Simulation summary

orthorhombic Al$_6$Co$_2$NiPtRh$_2$ (Imm2) | WC (remark: another spin order may be lower) | net magnetic moment: 1.47 μB/formula unit
hexagonal Ge$_3$Sc$_{10}$Si$_3$ (P-62m) | DFT-r2SCAN | net magnetic moment: 0.00 μB/formula unit
Pt2TeI2 (I-4m2) | r2SCAN+D4 | net magnetic moment: 0.00 μB/formula unit
L12 Fe$_3$Ni | r2SCAN+rVV10 | net magnetic moment: 8.51 μB/formula unit
Co3Ni5 (P2/m) | DFT-HSE06 | net magnetic moment: 9.37 μB/formula unit
B2 ClTl | r2SCAN+rVV10 | net magnetic moment: 0.00 μB/formula unit
orthorhombic GeTaW (Ima2) | DFT-r2SCAN | net magnetic moment: 0.00 μB/formula unit
monoclinic CaCe$_2$K$_3$S$_6$ (C2/m) | r2SCAN+rVV10 | net magnetic moment: 0.00 μB/formula unit
FeCoSn2 (P6/mmm) | DFT-PBE (remark: another spin order may be lower) | net magnetic moment: 1.76 μB/formula unit
tetragonal Ag$_3$Hf$_2$Lu$_2$Ta (P4/mmm) | DFT-r2SCAN | net magnetic moment: 0.00 μB/formula unit
Ca2Co2SiO7 (P-421m) | DFT-r2SCAN | net magnetic moment: 0.00 μB/formula unit
monoclinic AcO$_4$Ta (C2/c) | DFT-r2SCAN | net magnetic moment: 0.00 μB/formula unit